DFT results

According to DFT-HSE06, Al2GeS (space group I-42d) (at 4 GPa) has a photon energy at which the absorption coefficient reaches 10 μm⁻¹ of 2.853 eV, an optical reflectance for 589 nm light of 28.56 %, a refractive index n (λ = 589 nm) of 3.296, an Im(ñ) at 589 nm of 0.014, a refractive index n (λ = 193 nm) of 1.903 and an Im(ñ) at 193 nm of 2.287.